- B2 IrAl in Pm-3m, wavelength: 633, thickness: 10: r²SCAN minimum ħω_p over polarizations 4.36 eV, plasma frequency anisotropy ωp,mid/ωp,max along the principal axes 1, optical reflectance for 633 nm light 47 %, localised surface plasmon Q factor (−ε1/ε2) for 633 nm light 0.00, L* colour parameter 72, CIE a* 3
- CaY₃O₂N₂ in #139: r²SCAN minimum ħω_p over polarizations 3.94 eV, plasma frequency anisotropy ωp,mid/ωp,max along the principal axes 1, fraction of incident solar radiation absorbed by a flat surface 47 %, T_vis (daylight, 10 nm thick film) 96 %, localised surface plasmon Q factor (−ε1/ε2) for 633 nm light 0.54, optical reflectance for 633 nm light 34 %